Simulation summary

formula  space group  functional  vibrational Helmholtz free energy at 50 K [meV/atom]  vibrational Helmholtz free energy at 100 K [meV/atom]  vibrational Helmholtz free energy at 200 K [meV/atom]  vibrational Helmholtz free energy at 298 K [meV/atom]  vibrational Helmholtz free energy at 600 K [meV/atom]  vibrational Helmholtz free energy at 1000 K [meV/atom]
NiAs-type CrSb  P63/mmc  r2SCAN meta-GGA  30  26  7  -23  -159  -398
ordered W$_{0.5}$Mo$_{0.5}$  Cmmm  r2SCAN meta-GGA  33  31  15  -11  -135  -358
In$_2$MnSeS$_3$  P1  r2SCAN+rVV10  33  29  8  -22  -158  -397
Mn3Ge  Pmmn  r2SCAN meta-GGA  32  30  13  -14  -141  -369
pyrochlore-type In$_2$Si$_2$O$_7$  -  r2SCAN meta-GGA  84  82  76  63  -8  -154
Mn$_4$Sm$_8$Ba$_5$O$_{21}$  I4/m  r2SCAN+U  48  45  32  9  -100  -303
Cu2HgSiSe2S2  C2  r2SCAN meta-GGA  34  29  7  -24  -163  -406
NiDyP  P6$_3$/mmc  r2SCAN meta-GGA  36  32  15  -12  -139  -365
Pd$_3$NiS$_4$  P4$_2$/m  r2SCAN meta-GGA  45  43  30  7  -102  -305
SrMnO$_4$B  Pnma  r2SCAN+U  85  84  75  60  -18  -174
MoNa$_2$O$_4$  Fddd  r2SCAN meta-GGA  60  57  42  19  -89  -287
WZn$_2$MgO$_6$  R3  r2SCAN meta-GGA  66  64  55  38  -51  -223
BaCa2In6O12  P-6  r2SCAN meta-GGA  56  54  44  25  -70  -254
cubic Ca$_3$PCl$_3$  -  r2SCAN+rVV10  32  28  10  -19  -151  -385
double perovskite TiZnLa$_2$O$_6$  -  r2SCAN meta-GGA  56  54  43  24  -73  -259
TaB$_2$  I4$_1$/amd  r2SCAN meta-GGA  84  83  76  63  -9  -157